DFT results

Ge1 Mg2 O6 Sn1 (R3, rhombohedral)
functional: PBE+D3(BJ)
unit-cell volume (hexagonal axes): 322.3 Å³
number of formula units Z: 3

O5 S1 W2 (P4mm, tetragonal)
functional: hybrid DFT (HSE06)
unit-cell volume: 153.3 Å³
number of formula units Z: 1
volume per atom: 19.16 Å³

As1 Ga1 In1 P1 (P3m1, trigonal)
functional: DFT (PBEsol)
unit-cell volume: 96.06 Å³
number of atoms in the cell: 4

C1 P2 V2 (C2/m, monoclinic)
functional: vdW-DF3-opt2
unit-cell volume (10 atoms): 115.2 Å³

diamond cubic Si (Fd-3m)
functional: PET-OMAD-S (machine-learned potential)
unit-cell volume: 160.4 Å³
number of atoms in the cell: 8

As1 F1 Na4 (R-3m, rhombohedral)
functional: PET-MAD-S 1.6 (machine-learned potential)
unit-cell volume (hexagonal axes): 365.4 Å³
number of atoms in the cell: 18
volume per atom: 20.30 Å³

Hf1 Mn1 Rh2 (P4/mmm, tetragonal)
functional: DFT (r2SCAN)
unit-cell volume (4 atoms): 63.04 Å³

In1 S2 Sb1 Se1 (R3m, rhombohedral)
functional: r2SCAN+rVV10
unit-cell volume (hexagonal axes): 365.2 Å³
number of formula units Z: 3

Fe1 I6 Zr1 (P-31m, trigonal)
functional: r2SCAN+U+rVV10
unit-cell volume: 299.0 Å³
number of atoms in the cell: 8

As1 Cd2 Ge1 P3 Sn1 (Pm, monoclinic)
functional: MACE-MPA-0 (machine-learned potential)
unit-cell volume: 414.5 Å³
number of atoms in the cell: 16
volume per atom: 25.91 Å³

Ni1 Rh2 Ti3 (P-3m1, trigonal)
functional: PET-OMat-S (machine-learned potential)
unit-cell volume: 87.40 Å³
number of formula units Z: 1

Rb4TeSSe4 (Cm)
functional: hybrid DFT (HSE06)
unit-cell volume: 718.1 Å³
number of formula units Z: 2
volume per atom: 35.91 Å³

Hf2TiO3 (P-62m)
functional: hybrid DFT (HSE06)
unit-cell volume: 70.68 Å³
number of atoms in the cell: 6

Mg1 N2 Ti1 (R-3m, rhombohedral)
functional: r2SCAN+rVV10
unit-cell volume (hexagonal axes): 116.6 Å³
number of formula units Z: 3

Cu1 Ge1 O6 Te1 (Pc, monoclinic)
functional: DFT (r2SCAN)
unit-cell volume: 185.9 Å³
number of atoms in the cell: 18

Ba6 Pt2 Rh1 (Pnnm, orthorhombic)
functional: DFT (r2SCAN)
unit-cell volume (Z = 2): 778.7 Å³
volume per atom: 43.26 Å³

ordered In0.6Al0.4Sb (I-4m2, tetragonal)
functional: DFT (PBEsol)
unit-cell volume: 646.5 Å³
number of atoms in the cell: 20

Ag2 Cu1 S4 Ta1 (P-42m, tetragonal)
functional: hybrid DFT (HSE06)
unit-cell volume (8 atoms): 210.9 Å³
volume per atom: 26.36 Å³

sodium trichloride (Cmcm, orthorhombic)
functional: DFT (r2SCAN)
unit-cell volume (16 atoms): 416.3 Å³

ordered Ga0.5Al0.5As (P3m1, trigonal)
functional: DFT (PBEsol)
unit-cell volume: 91.29 Å³
number of atoms in the cell: 4

half-Heusler TiPtGe (F-43m, cubic)
functional: HSE12s
unit-cell volume (12 atoms): 207.2 Å³

As1 Br3 In2 (P4/mmm, tetragonal)
functional: MACE-MPA-0 (machine-learned potential)
unit-cell volume: 181.8 Å³
number of atoms in the cell: 6

In3 Nb1 Ti4 (P4/mmm, tetragonal)
functional: DFT (r2SCAN)
unit-cell volume: 147.8 Å³
number of atoms in the cell: 8
volume per atom: 18.47 Å³

Fe2 Ni3 Pd5 (C2/m, monoclinic)
functional: DFT (PBEsol)
unit-cell volume (20 atoms): 257.9 Å³
volume per atom: 12.89 Å³